r²SCAN+rVV10 predicts that monoclinic CdKRbBr4 (space group P2_1/m) has an electron DOS effective mass of 0.43 m_0, a conduction-band effective DOS at 300 K of 7.1e+18 cm^-3, a CB1–CB2 separation of 0.98 eV, a m_h* of 1.2 m_0, a density-of-states mass m_d* for holes of 3.6 m_0 and an effective density of states at the valence band edge at 300 K of 1.7e+20 cm^-3.

r²SCAN+rVV10 gives monoclinic SnPtS4 (space group C2/m) a one-dimensional rms displacement of Pt atoms at 0 K of 0.028 Å, a one-dimensional rms displacement of Sn atoms at 0 K of 0.037 Å and a one-dimensional rms displacement of S atoms at 0 K of 0.047 Å.